First-principles data

We ran DFT (r2SCAN) on triclinic Ba₂P₂TeO₉ in P1̄, #2 (at 600 K) and found that its ω at 50% κph accumulation is 36 cm⁻¹ and its ω at 90% κph accumulation is 181 cm⁻¹. We ran DFT (r2SCAN) on tetragonal Pd(BF₄)F in P4/n, #85 (at 300 K) and found that its ω at 50% κph accumulation is 54 cm⁻¹ and its ω at 90% κph accumulation is 188 cm⁻¹. When trigonal AlGeP in P3m1, #156 (at 300 K) is calculated with DFT (r2SCAN), the ω at 50% κph accumulation is 73 cm⁻¹ and the ω at 90% κph accumulation is 175 cm⁻¹. When SmBi2O4Br in P4/mmm (at 600 K) is calculated with DFT (r2SCAN), the ω at 50% κph accumulation is 52 cm⁻¹ and the ω at 90% κph accumulation is 306 cm⁻¹. When Ca2Mn2O2SeS in Cm (at 300 K) is calculated with DFT (r2SCAN), the ω at 50% κph accumulation is 51 cm⁻¹ and the ω at 90% κph accumulation is 149 cm⁻¹. We ran DFT (r2SCAN) on cubic Er₃Au₃Sb₄ in I4̄3d, #220 (at 600 K) and found that its ω at 50% κph accumulation is 25 cm⁻¹ and its ω at 90% κph accumulation is 69 cm⁻¹. When trigonal Li₃LaAs₂ in P3̄m1, #164 (at 600 K) is calculated with DFT (r2SCAN), the ω at 50% κph accumulation is 56 cm⁻¹ and the ω at 90% κph accumulation is 124 cm⁻¹. When matlockite-type SrClF in P4/nmm (at 300 K) is calculated with DFT (r2SCAN), the ω at 50% κph accumulation is 76 cm⁻¹ and the ω at 90% κph accumulation is 224 cm⁻¹.